Calculated properties

Calculations on silver pyrotungstate (Ag₂W₂O₇) (P-1, No. 2) (300 K) with r²SCAN yield a lattice thermal conductivity (κ_l) along [100] of 1.3 W/m-K, a κ_ph ∥ b of 1.1 W/m-K and a c-axis lattice thermal conductivity of 1.2 W/m-K. Calculations on LiHo₃Ge₂O₈F₂ (C2/c, No. 15) (600 K) with r²SCAN yield a phonon thermal conductivity of 1.6 W/m-K, an isotopically pure κ_ph of 1.6 W/m-K, a lattice thermal conductivity κ_L for 100 nm grains of 1.4 W/m-K, a lattice contribution to the thermal diffusivity of 0.51 mm²/s, a heat capacity at constant volume (C_v) of 3.17 MJ/(m³ K) and a heat-capacity-weighted phonon–phonon linewidth in per cent of frequency of 6.8. Calculations on germanium(II) sulfide (GeS) (P2₁/m, No. 11) (600 K) with r2SCAN+rVV10 yield a phonon thermal conductivity of 2.1 W/m-K, an isotopically pure κ_ph of 2.1 W/m-K, a lattice thermal conductivity κ_L for 100 nm grains of 1.8 W/m-K, a lattice contribution to the thermal diffusivity of 1.1 mm²/s, a heat capacity at constant volume (C_v) of 1.88 MJ/(m³ K) and a heat-capacity-weighted phonon–phonon linewidth in per cent of frequency of 6.7. Calculations on BaLaMnNbO₆ (P1, No. 1) (300 K) with r2SCAN+U yield a phonon thermal conductivity of 2.7 W/m-K, an isotopically pure κ_ph of 2.7 W/m-K, a lattice thermal conductivity κ_L for 100 nm grains of 1.9 W/m-K, a lattice contribution to the thermal diffusivity of 1.1 mm²/s, a heat capacity at constant volume (C_v) of 2.50 MJ/(m³ K) and a heat-capacity-weighted phonon–phonon linewidth in per cent of frequency of 4.6.